Computed values

Sr3LaP3 in P213 by r2SCAN+rVV10 → average self-force constant of Sr 78 N/m, average self-force constant of La 99 N/m, average self-force constant of P 85 N/m
GaVO3 in P63/mmc by r2SCAN+U → minimum gallium–oxygen bond distance d_min 1.85 Å, minimum vanadium–oxygen bond distance d_min 2.08 Å
C4H14N2O7S2Zn in P-1 by r2SCAN+rVV10 → linear pressure coefficient of Eg 79.0 meV/GPa, calculated band gap volume deformation potential -1.88 eV, calculated direct-gap volume deformation potential aV -2.43 eV, bulk modulus 23.8 GPa
Na2CuAuF8 in P-1 by r2SCAN shifted to the HSE06 gap → long-wavelength refractive index 1.58, electronic contribution to the dielectric constant 2.51, RI at 589 nm 1.61, Δn(λ → ∞) 0.272, birefringence (λ = 589 nm) 0.304, Abbe coefficient 26
Nb2 Ta1 in I4/mmm, No. 139 by r²SCAN → Nb quadrupolar coupling magnitude 3.19 MHz, highest Nb NQR frequency 0.532 MHz
Cs1 Cu1 S1 in Pnma, No. 62 by r2SCAN+rVV10 → average electron effective mass 0.37 m_0
Ge1 Mg1 O6 Y2 in P2₁/c, No. 14 by r²SCAN → heat of formation -3.15 eV per atom
ScZrMoO6 in P42nm by r2SCAN+U → Sc-projected mean phonon frequency 264 cm^-1, Zr-projected mean phonon frequency 200 cm^-1, Mo-projected mean phonon frequency 245 cm^-1, O-projected mean phonon frequency 424 cm^-1
triclinic (NH₄)₂Mo₄O₁₃ by r2SCAN+rVV10 → distance to the convex hull 0.0 meV/atom, atomisation energy per atom 4.82 eV per atom, density 3.61 g/cm3
As2 Lu3 S1 in P-3m1, No. 164, at the lattice parameters of Sc₃As₂S by GGA-PBEsol → bulk resistivity × MFP, c direction 24.41 10⁻¹⁶ Ω m²
K2Cu2PaS4 in C2/m by r²SCAN → distance to the convex hull 29 meV/atom, atomisation energy per atom 4.41 eV per atom, density 4.68 g/cm3, formation energy per atom including spin-orbit coupling -1.331 eV per atom
Cs1 Cu1 Te3 Th1(010) surface in Cmcm, No. 63 by r2SCAN+rVV10 → surface IP 2.63 eV
CaPdGeO5 in C2/c by r2SCAN + spin-orbit coupling → valence-band spin-splitting energy 0.00 meV, valence-band spin-splitting strength αv 0.00 eV Å, conduction-band spin splitting 0.00 meV, spin-splitting coefficient αCB 0.00 eV Å
Ba2MgCu3Sb4 in P-4m2 by PET-OMAD-S (machine-learned potential) → cell volume per atom 24.0 Å^3/atom
SrInBr2Cl in P21/m by r2SCAN+rVV10 → mean Bader effective charge QB of Sr 1.61 e, mean Bader effective charge QB of In 0.74 e, mean Bader effective charge QB of Br -0.76 e, mean Bader effective charge QB of Cl -0.82 e
Ru1 Ta4 W1 in P4/mmm, No. 123 by HSE06 (remark: doubtful: it includes the strain energy of another functional's geometry) → heat of formation -0.32 eV per atom
As1 Hf1 Rh1(001) surface in Pnma, No. 62, 11.3 Å thick layer by HSE06 (remark: doubtful: it includes the strain energy of another functional's geometry) → surface energy per unit area 2.30 J/m2
CaMnF6 in R-3, at 300 K by r2SCAN+U → ω at 50% κph accumulation 38 cm^-1, ω at 90% κph accumulation 278 cm^-1
Ca1 H2 O2 in P2₁/c, No. 14, electrons by HSE06 + spin-orbit coupling → thermopower at 900 K for a doping level of 1e+18 cm⁻³ -543 μV K⁻¹, thermopower at 900 K for a doping level of 1e+19 cm⁻³ -346 μV K⁻¹, thermopower at 900 K for a doping level of 1e+20 cm⁻³ -163 μV K⁻¹
a-Lu₀.₉Si₀.₁O₁.₅₅ on top of gallium nitride by r2SCAN with hybrid band edges (remark: a learned potential made the glass; this method failed a lab check: barrier for electrons) → conduction band offset of the insulator with respect to the semiconductor 1.555 eV
PtF6 in Pnma by r2SCAN+rVV10 → mean atoms-in-molecules (AIM) basin volume for Pt 10.3 Å^3, mean atoms-in-molecules (AIM) basin volume for F 13.1 Å^3
Be1 Cd3 S2 Se2 in R3m, No. 160 by GGA-PBEsol → lowest zone-center optical phonon frequency (negative if imaginary) 28.77 cm^-1
F6 Mn2 Pb1 in P-31m, No. 162, at the lattice parameters of PbCo₂F₆ by GGA-PBEsol (remark: doubtful) → reciprocal of the direction-averaged inverse hole effective mass 2.780 m_0
KNaC2 in Pnma, neutral K vacancy, K-rich by r²SCAN → defect formation energy 3.55 eV